First-principles data

Task: estimate the DFT-r2SCAN result for Mo$_{3}$YO$_{6}$ in #12.
Answer: G-modulus 68 GPa and modulus of elasticity in tension 179 GPa

Q: What does DFT-r2SCAN give for stannite InZn$_{2}$CuSe$_{4}$?
A: The G-modulus is 26.6 GPa, the modulus of elasticity in tension is 70.0 GPa, the Poisson's ratio is 0.32, the D$_{calc}$ is 5.49 g cm⁻³, the bulk modulus under hydrostatic loading is 63.4 GPa and the universal elastic anisotropy index is 0.89.